Within r2SCAN, As2 O1 Sr4 (space group I4/mmm, No. 139) is found to have a total spin moment of 0.00 μB per formula unit.
Mn3 P2 (space group R32, No. 155) was studied in r2SCAN, where its total spin moment equals 0.00 μB per formula unit.
Within r2SCAN, As1 K1 Zn1 (space group P4/nmm, No. 129) is found to have a total spin moment of 0.00 μB per formula unit.
Cs3 F6 Tl1 (space group R-3c, No. 167) was studied in PBEsol, where its total spin moment equals 0.00 μB per formula unit.
Within PBE+D3, Gd1 Rh2 (space group Fd-3m, No. 227) is found to have a total spin moment of 7.01 μB per formula unit.
Within r2SCAN, MgZnTi2O6 (space group R3) is found to have a total spin moment of 0.00 μB per formula unit.
Within HSE06, Np1 O2 (space group Fm-3m, No. 225) is found to have a total spin moment of 3.0 μB per formula unit.
Ca1 Co2 O4 (space group P2_1/m, No. 11) was studied in r2SCAN+U, where its total spin moment equals 0.00 μB per formula unit.
Within r2SCAN+rVV10, As2 S1 Tb3 (space group C2/m, No. 12) (remark: 4f moments left out) is found to have a total spin moment of 0.00 μB per formula unit.
Ge1 Li1 Mn1 Ni1 (space group F-43m, No. 216) was studied in PBE, where its total spin moment equals 4.0 μB per formula unit.
Ba2 Pt1 (space group R-3m, No. 166) was studied in r2SCAN, where its total spin moment equals 0.00 μB per formula unit.
Within PBEsol, Co1 Cu1 Fe2 (space group P2/m, No. 10) (remark: another spin order may be lower) is found to have a total spin moment of 6.67 μB per formula unit.